[r²SCAN] amorphous W50Zr50 (remark: a learned potential made the glass): density = 11.6 g/cm³
[r2SCAN+rVV10] amorphous Ga-doped ZnO (24 cation % Ga) (remark: a learned potential made the glass): density = 5.374 g/cm³, Young's modulus = 91.549 GPa, mean coordination of the cations = 4.180, mean bond length = 1.955 Å, formation energy = -1.666 eV/atom
[r²SCAN] AgZn2InS4 (I-4): density = 4.57 g/cm³, energy above competing phases = 13 meV/atom, cohesive energy = 3.27 eV/atom
[r²SCAN] TiNbMo2N4 (P-3m1): density = 7.996 g/cm³, mean distance to the nearest neighbour = 2.143 Å, lattice constant a = 2.923 Å, lattice constant c = 21.81 Å, mean distance from the Ti site to its 6 nearest neighbours = 2.167 Å
[r²SCAN] Co3Zn2Ga (P-3m1): density = 9.129 g/cm³, mean distance to the nearest neighbour = 2.447 Å, lattice constant a = 4.014 Å, lattice constant c = 4.919 Å, mean distance from the Ga site to its 8 nearest neighbours = 2.451 Å
[r2SCAN+U] Mo2O5 (P4/n): density = 4.72 g/cm³, energy above competing phases = 124 meV/atom
[HSE06] ordered In0.5Ga0.5P (Cmmm), SL with (m, n) = (3, 3): density = 4.240 g/cm³, mean distance to the nearest neighbour = 2.417 Å, lattice constant a = 9.702 Å, lattice constant b = 9.840 Å, lattice constant c = 12.13 Å, mean distance from In to its 4 nearest neighbours = 2.541 Å
[r²SCAN] Sr4CdCuP2As2 (Pm): density = 4.331 g/cm³, mean distance to the nearest neighbour = 2.634 Å, lattice constant a = 7.656 Å, lattice constant b = 4.230 Å, lattice constant c = 9.373 Å, β of the conventional cell = 111.2 °
[r²SCAN] Pb3(AsO4)2 (R-3m): density = 7.92 g/cm³; vs experimental value: Pb3(AsO4)2 (phase not stated): density = 7.8 g/cm³ (given as specific gravity)
[r²SCAN] Co3GeSe5 (P2/m): density = 7.13 g/cm³, energy above competing phases = 26 meV/atom, cohesive energy = 3.72 eV/atom, states at Fermi level = 0.26 per eV per atom
[r2SCAN+rVV10] amorphous Hf-Zr-Al-Ta-O (cation ratio Hf:Zr:Al:Ta = 44:32:16:8) (remark: a learned potential made the glass): density = 7.29 g/cm³
[r²SCAN] AgInMoO5 (C2/c): density = 5.55 g/cm³
[r²SCAN] Re6RuPt (P-6m2): density = 20.19 g/cm³, energy above competing phases = 17 meV/atom, cohesive energy = 7.30 eV/atom, states at Fermi level = 0.78 per eV per atom
[r²SCAN] Ti4Mn2CoSn (R-3m): density = 6.43 g/cm³, cohesive energy = 4.36 eV/atom, states at Fermi level = 0.90 per eV per atom
[r²SCAN] Be2SiO4 (R-3): density = 2.96 g/cm³, energy above competing phases = -17 meV/atom, cohesive energy = 6.36 eV/atom; vs experimental value: density = 2.95 g/cm³ (phenakite, specific gravity)
[r2SCAN+rVV10] amorphous Si37.5B2O25.4N35.1 (remark: a learned potential made the glass): density = 2.728 g/cm³, Young's modulus = 173.189 GPa, mean coordination of the cations = 3.946, mean bond length = 1.691 Å, formation energy = -1.746 eV/atom
[r²SCAN] Sr3ZnIn (P21/m): density = 3.91 g/cm³, energy above competing phases = 82 meV/atom, cohesive energy = 2.12 eV/atom, states at Fermi level = 0.69 per eV per atom
[r2SCAN+rVV10] CdZnSi2P4 (I-4): density = 3.73 g/cm³, energy above competing phases = 13 meV/atom, cohesive energy = 3.68 eV/atom
[r²SCAN] amorphous tungsten-tantalum-silicon-phosphorus (52 at.% W, 26 at.% Ta, 15 at.% Si and 7 at.% P) (remark: a learned potential made the glass): density = 15.4 g/cm³
[r²SCAN] InPO4 (I41/amd): density = 5.276 g/cm³, mean distance to the nearest neighbour = 1.652 Å, lattice constant a = 6.684 Å, lattice constant c = 5.912 Å, mean distance from In to its 8 nearest neighbours = 2.258 Å; vs experimental value: InPO4 (orthorhombic, Cmcm): density = 4.828 g/cm³
[r2SCAN+rVV10] amorphous Ta-doped Al2O3 (22 cation % Ta) (remark: a learned potential made the glass): density = 4.696 g/cm³, Young's modulus = 139.673 GPa, mean coordination of the cations = 4.872, mean bond length = 1.857 Å, formation energy = -3.158 eV/atom
[r²SCAN] α-PbO2-type GeO2 (Pbcn): density = 6.31 g/cm³, energy above competing phases = 36 meV/atom, cohesive energy = 4.93 eV/atom; vs experimental value: GeO2 (phase not stated): density = 4.228 g/cm³ (298 K), cohesive energy = 340.9 kcal/mol
[rev-vdW-DF2] SbTe5 (P2/m): density = 6.47 g/cm³, energy above competing phases = 69 meV/atom, states at Fermi level = 0.37 per eV per atom
[r2SCAN+rVV10] Co2Al2S5 (P1): density = 3.12 g/cm³, energy above competing phases = 27 meV/atom, cohesive energy = 4.56 eV/atom
[r2SCANh] Ti4Sn11WO32 (Fmm2): density = 6.57 g/cm³, energy above competing phases = 41 meV/atom
[r2SCAN+rVV10] amorphous Sn-Zn-Ge-O (cation ratio Sn:Zn:Ge = 57:26:17) (remark: a learned potential made the glass): density = 6.100 g/cm³, Young's modulus = 122.018 GPa, mean coordination of the cations = 5.361, mean bond length = 2.020 Å, formation energy = -1.710 eV/atom
[r2SCAN+U] SrBiVO5 (Pbca): density = 5.52 g/cm³, energy above competing phases = 9 meV/atom
[r2SCAN+rVV10] GaPbSb (I4mm): density = 8.48 g/cm³, energy above competing phases = 268 meV/atom, cohesive energy = 2.85 eV/atom, states at Fermi level = 0.48 per eV per atom
[r²SCAN] Ca13La3O14 (P4mm): density = 4.12 g/cm³, energy above competing phases = 35 meV/atom, cohesive energy = 5.58 eV/atom, states at Fermi level = 0.07 per eV per atom
[r²SCAN] YIr(BO3)2 (R-3): density = 6.28 g/cm³, energy above competing phases = 90 meV/atom, cohesive energy = 6.52 eV/atom
[PBEsol] Y2CoTiO6 (R-3): density = 5.707 g/cm³, mean distance to the nearest neighbour = 2.001 Å, lattice constant a = 5.477 Å, lattice constant c = 12.79 Å, mean distance from the Ti site to its 6 nearest neighbours = 1.940 Å
[r2SCAN+D4] Bi2Ge2S5 (P-3m1): density = 5.65 g/cm³, energy above competing phases = 90 meV/atom